Computed values

Calculations on GeSiS4 in #82 with revPBE0 yield a theoretical band gap of 4.37 eV.
Calculations on MgTlInSnS4 in #23 with DFT-r2SCAN yield an energy of formation of -0.74 eV/atom.
With DFT-r2SCAN, we obtain for Ba5Pt2In in #140 an energy of formation of -0.67 eV/atom.
With r2SCAN+rVV10, we obtain for the 2D heterostructure Bi2Se3/MoSi2N4 a binding energy of 15.91 meV/Å², a spacing of 3.38 Å and an interface dipole of 0.122 eV.